Computed values

| crystal | space group | system | method | result |
|---|---|---|---|---|
| ScHCl2 | P63/mmc, #194 | - | r²SCAN | net magnetic moment μ 0.00 μ_B/atom |
| CaHF | F-43m, #216 | at the lattice parameters of CdHF | GGA-PBEsol | calculated energy gap 4.55 eV |
| OsHfP (20-21) | P-62m, #189 | - | r²SCAN | surface energy per unit area 1.92 J/m² |
| GaZr2 | P63/mmc, #194 | - | r²SCAN | net magnetic moment μ 0.00 μ_B/atom |